Computed values

cubic NbCo7 (Fm-3m, cubic) by DFT (r2SCAN) => energy above the ground-state hull 124 meV/atom, cohesive energy (E_coh) 4.85 eV per atom, density of states at the Fermi energy 0.73 per eV per atom, bare electronic specific heat coefficient γ 13.76 mJ/(mol K²), density 9.10 g/cm³
tetragonal Ca2SnBiN (P4/mmm, tetragonal) by DFT (r2SCAN) => energy above the ground-state hull 118 meV/atom, cohesive energy (E_coh) 3.61 eV per atom, density of states at the Fermi energy 0.20 per eV per atom, bare electronic specific heat coefficient γ 2.30 mJ/(mol K²), density 6.08 g/cm³, formation energy with SOC -0.693 eV per atom
rhombohedral Ca4PtO6 (R-3c, rhombohedral) by r2SCAN, harmonic, at constant volume => molar heat capacity at constant volume at 298 K (harmonic, r²SCAN) 222 J/(mol K)
orthorhombic ordered Ga0.375Al0.625 (Fmmm, orthorhombic) by DFT (r2SCAN) => energy above the ground-state hull 76 meV/atom, cohesive energy (E_coh) 3.23 eV per atom, density of states at the Fermi energy 0.39 per eV per atom, bare electronic specific heat coefficient γ 0.91 mJ/(mol K²), density 4.37 g/cm³
trigonal Ta2TiGe3C6 (P3m1, trigonal), constrained to the Ta2TiSi3C6 lattice by PBEsol+DMFT => electronic specific-heat coefficient γ 12.54 mJ/(mol K²)
tetragonal LaIr2Ga2 (I4/mmm, tetragonal) by DFT (r2SCAN) => energy above the ground-state hull 0.0 meV/atom, cohesive energy (E_coh) 5.59 eV per atom, density of states at the Fermi energy 0.41 per eV per atom, bare electronic specific heat coefficient γ 4.85 mJ/(mol K²), density 11.69 g/cm³, formation energy with SOC -0.804 eV per atom
tetragonal Ti2TaP2 (P4/mbm, tetragonal) by DFT (r2SCAN) => energy above the ground-state hull 72 meV/atom, cohesive energy (E_coh) 5.90 eV per atom, density of states at the Fermi energy 0.56 per eV per atom, bare electronic specific heat coefficient γ 6.60 mJ/(mol K²), density 7.69 g/cm³, formation energy with SOC -1.079 eV per atom
Gd2Rh3Al (R-3m), at 7.5 GPa by PBEsol+DMFT => electronic specific-heat coefficient γ 5.598 mJ/(mol K²)
orthorhombic LaNiGe2 (Cmcm, orthorhombic), (0 0 1) facet, film thickness 4.2 Å by PBEsol+DMFT => electronic specific-heat coefficient γ 6.060 mJ/(mol K²)
hexagonal ScVB4 (P6/mmm, hexagonal) by DFT (r2SCAN) => softest optical mode frequency at q = 0 (negative if unstable) 269.6 cm^-1, mean coefficient of linear thermal expansion at T = 300 K 5.343 ×10⁻⁶ K⁻¹, linear thermal expansion coefficient perpendicular to the c axis at 300 K 4.047 ×10⁻⁶ K⁻¹, c-axis coefficient of thermal expansion (CTE) at 300 K 7.934 ×10⁻⁶ K⁻¹, overall Grueneisen parameter (T = 300 K) 1.326, heat capacity at 300 K under constant pressure 91.74 J/(mol K)
tetragonal ordered Hf2Ge0.5Si0.5 (I422, tetragonal) by DFT (r2SCAN) => energy above the ground-state hull 3 meV/atom, cohesive energy (E_coh) 6.42 eV per atom, density of states at the Fermi energy 0.38 per eV per atom, bare electronic specific heat coefficient γ 2.67 mJ/(mol K²), density 11.95 g/cm³, formation energy with SOC -0.751 eV per atom
monoclinic BaB2S4 (Cc, monoclinic) by r2SCAN+rVV10, harmonic => upper-to-lower edge frequency ratio of the lowest phonon band gap (r2SCAN, 1 if no gap) 1.07, DFT-r2SCAN zero point energy 64.6 meV/atom, r²SCAN-calculated S_vib at 298 K 170.1 J/(mol K)
V3IrPt2 (P4/mmm) by DFT (r2SCAN) => energy above the ground-state hull 41 meV/atom, cohesive energy (E_coh) 6.03 eV per atom, density of states at the Fermi energy 0.67 per eV per atom, bare electronic specific heat coefficient γ 9.42 mJ/(mol K²), density 14.49 g/cm³, formation energy with SOC -0.610 eV per atom
monoclinic Zr5Ni (Cm, monoclinic) by DFT (r2SCAN) => energy above the ground-state hull 64 meV/atom, cohesive energy (E_coh) 5.61 eV per atom, density of states at the Fermi energy 1.20 per eV per atom, bare electronic specific heat coefficient γ 16.92 mJ/(mol K²), density 6.75 g/cm³
orthorhombic Mg5Au6Zn (Immm, orthorhombic) by DFT (r2SCAN) => energy above the ground-state hull 3 meV/atom, cohesive energy (E_coh) 3.09 eV per atom, density of states at the Fermi energy 0.25 per eV per atom, bare electronic specific heat coefficient γ 7.0 mJ/(mol K²), density 11.04 g/cm³, formation energy with SOC -0.553 eV per atom
orthorhombic MgAl3ON3 (Pmn21, orthorhombic) by r2SCAN, harmonic, at constant volume => molar heat capacity at constant volume at 298 K (harmonic, r²SCAN) 126.4 J/(mol K)
orthorhombic Zr2FeRh (Cmmm, orthorhombic) by PBEsol+DMFT => electronic specific-heat coefficient γ 16.928 mJ/(mol K²)
infinite-layer SrCuO2, ε = +2.25% along [100], all other strain components zero by PBEsol+DMFT => electronic specific-heat coefficient γ 2.640 mJ/(mol K²)
ZrSiO4 (I41/amd) by DFT-PBEsol => mean coefficient of linear thermal expansion at T = 300 K 2.745 ×10⁻⁶ K⁻¹, overall Grueneisen parameter (T = 300 K) 0.702, heat capacity at 300 K under constant pressure 100.98 J/(mol K), third-law entropy at 298.15 K 86.40 J/(mol K) [experiment: linear thermal expansion coefficient 4.5 10⁻⁶/K (zircon, 298 to 623 K), Grüneisen parameter 1.071 (zircon, 298 K), heat capacity 98.4 J/(mol K) (zircon, 298 K), standard entropy 84 J/(mol K) (zircon, 298 K)]
orthorhombic ordered Cd0.5Zn0.5S (Pmc21, orthorhombic) by DFT (r2SCAN) => phonon entropy Sph(50 K) 9.2 J/(mol K), phonon entropy Sph(100 K) 23.8 J/(mol K), phonon entropy Sph(200 K) 48.2 J/(mol K), phonon entropy Sph(298 K) 65.6 J/(mol K), phonon entropy Sph(600 K) 99.0 J/(mol K), phonon entropy Sph(1000 K) 124.0 J/(mol K)
trigonal cadmium metaarsenate (CdAs2O6) (P-31m, trigonal) by DFT (r2SCAN) => softest optical mode frequency at q = 0 (negative if unstable) 137.1 cm^-1, mean coefficient of linear thermal expansion at T = 300 K 6.474 ×10⁻⁶ K⁻¹, overall Grueneisen parameter (T = 300 K) 1.068, heat capacity at 300 K under constant pressure 156.24 J/(mol K), third-law entropy at 298.15 K 146.25 J/(mol K)
La3Au2In3 (P-62m) by DFT (r2SCAN) => energy above the ground-state hull 45 meV/atom, cohesive energy (E_coh) 4.00 eV per atom, density of states at the Fermi energy 0.62 per eV per atom, bare electronic specific heat coefficient γ 11.76 mJ/(mol K²), density 8.64 g/cm³, formation energy with SOC -0.789 eV per atom
rhombohedral ScZrB24 (R-3m, rhombohedral) by DFT (r2SCAN) => energy above the ground-state hull 9 meV/atom, cohesive energy (E_coh) 6.32 eV per atom, density of states at the Fermi energy 0.09 per eV per atom, bare electronic specific heat coefficient γ 5.5 mJ/(mol K²), density 3.25 g/cm³
tetragonal ScHfCoZn (P4mm, tetragonal), (1 1 0) facet, film thickness 6.7 Å by PBEsol+DMFT => electronic specific-heat coefficient γ 8.580 mJ/(mol K²)
orthorhombic BaCr2O4 (Pmmn, orthorhombic) by r2SCAN+U => isochoric heat capacity CV at T = 50 K 18.9 J/(mol K), isochoric heat capacity CV at T = 100 K 46.9 J/(mol K), isochoric heat capacity CV at T = 200 K 102.2 J/(mol K), isochoric heat capacity CV at T = 298 K 133.0 J/(mol K), isochoric heat capacity CV at T = 600 K 162.4 J/(mol K), isochoric heat capacity CV at T = 1000 K 170.1 J/(mol K)
tetragonal KNaNbOF5 (P4/nmm, tetragonal) by DFT (r2SCAN) => isochoric heat capacity CV at T = 50 K 54.0 J/(mol K), isochoric heat capacity CV at T = 100 K 111.6 J/(mol K), isochoric heat capacity CV at T = 200 K 166.5 J/(mol K), isochoric heat capacity CV at T = 298 K 190.8 J/(mol K), isochoric heat capacity CV at T = 600 K 213.3 J/(mol K), isochoric heat capacity CV at T = 1000 K 220.5 J/(mol K)
V2MnSn2Si4 (C2) by PBEsol+DMFT => electronic specific-heat coefficient γ 31.464 mJ/(mol K²)
triclinic ordered Mg0.5Hg0.5Se (P1, triclinic) by r2SCAN+rVV10 => phonon entropy Sph(50 K) 18.8 J/(mol K), phonon entropy Sph(100 K) 38.0 J/(mol K), phonon entropy Sph(200 K) 66.0 J/(mol K), phonon entropy Sph(298 K) 84.4 J/(mol K), phonon entropy Sph(600 K) 118.2 J/(mol K), phonon entropy Sph(1000 K) 143.6 J/(mol K)
orthorhombic Cu3GeO4 (Pmn21, orthorhombic) by DFT (r2SCAN) => phonon entropy Sph(50 K) 22.4 J/(mol K), phonon entropy Sph(100 K) 67.2 J/(mol K), phonon entropy Sph(200 K) 144.8 J/(mol K), phonon entropy Sph(298 K) 204.8 J/(mol K), phonon entropy Sph(600 K) 328.0 J/(mol K), phonon entropy Sph(1000 K) 426.4 J/(mol K)
rhombohedral tantalum diselenide (TaSe2) (R-3m, rhombohedral) by r2SCAN+rVV10 => phonon entropy Sph(50 K) 12.0 J/(mol K), phonon entropy Sph(100 K) 37.2 J/(mol K), phonon entropy Sph(200 K) 78.3 J/(mol K), phonon entropy Sph(298 K) 105.9 J/(mol K), phonon entropy Sph(600 K) 156.9 J/(mol K), phonon entropy Sph(1000 K) 194.7 J/(mol K)
BaMg2PtSi (I4mm) by DFT (r2SCAN) => energy above the ground-state hull 92 meV/atom, cohesive energy (E_coh) 3.78 eV per atom, density of states at the Fermi energy 0.40 per eV per atom, bare electronic specific heat coefficient γ 4.65 mJ/(mol K²), density 5.79 g/cm³, formation energy with SOC -0.604 eV per atom
YScZr (C2/m) by DFT (r2SCAN) => energy above the ground-state hull 107 meV/atom, cohesive energy (E_coh) 4.51 eV per atom, density of states at the Fermi energy 1.11 per eV per atom, bare electronic specific heat coefficient γ 7.83 mJ/(mol K²), density 4.66 g/cm³